Simulation summary

[r2SCAN] La2Ni3 in contact with CdZnTe2(001): γ_int = -1.23 J m-2
[optPBE-vdW] tetragonal MoCu2Se4 (space group I-42m, no. 121), freestanding sheet, 3L: surface ionization energy = 5.42 eV